Calculated properties

According to DFT-r2SCAN, ilmenite-type zinc metasilicate has a vibrational contribution to the free energy at 50 K of 86 meV per atom, a vibrational contribution to the free energy at 100 K of 85 meV per atom, a vibrational contribution to the free energy at 200 K of 80 meV per atom, a vibrational contribution to the free energy at 298 K of 68 meV per atom, a vibrational contribution to the free energy at 600 K of 2 meV per atom and a vibrational contribution to the free energy at 1000 K of -139 meV per atom.
At the DFT-r2SCAN level, tetragonal Li₂CaHfF₈ (space group I-4, no. 82) shows a vibrational contribution to the free energy at 50 K of 57 meV per atom, a vibrational contribution to the free energy at 100 K of 55 meV per atom, a vibrational contribution to the free energy at 200 K of 46 meV per atom, a vibrational contribution to the free energy at 298 K of 28 meV per atom, a vibrational contribution to the free energy at 600 K of -64 meV per atom and a vibrational contribution to the free energy at 1000 K of -244 meV per atom.